Computed values

r²SCAN gives LaNb2Ru2 [I4/mmm] an elastic constant (C11) of 206 GPa, an elastic constant (C12) of 134 GPa, an elastic constant (C13) of 109 GPa, an elastic constant (C33) of 162 GPa, an elastic constant (C44) of 18.3 GPa and an elastic constant (C66) of 61.1 GPa. r²SCAN predicts that HfMoC2 [R3m] has an elastic constant (C11) of 540 GPa, an elastic constant (C12) of 155 GPa, an elastic constant (C13) of 150 GPa, an elastic constant (C33) of 673 GPa, an elastic constant (C44) of 193 GPa and an elastic constant (C14) of -19.8 GPa. r²SCAN+rVV10 gives C16H11AgF2N3O2P [P-1] an elastic constant (C45) of 10.8 GPa, an elastic constant (C46) of -2.6 GPa and an elastic constant (C56) of -3.8 GPa. r²SCAN+rVV10 gives C₁₈H₁₂F₄I₂N₂ [P-1] an elastic constant (C24) of 11.8 GPa, an elastic constant (C25) of -10.8 GPa, an elastic constant (C26) of -16.4 GPa, an elastic constant (C34) of 1.8 GPa, an elastic constant (C35) of -3.9 GPa and an elastic constant (C36) of -6.3 GPa.